DFT results

When BeF2 (beryllium difluoride) (P63/mmc) is calculated with HSE06, the calculated band gap is 10.05 eV. When HfRuH3 (Cmcm) is calculated with r²SCAN, the volume is 8.6 Å³ per atom.